- CuHg2AlS4 [I-42m]: PET-OMat-S+D3(BJ) (machine-learned potential) lowest optical phonon frequency at Γ (imaginary shown as negative) 39.65 cm^-1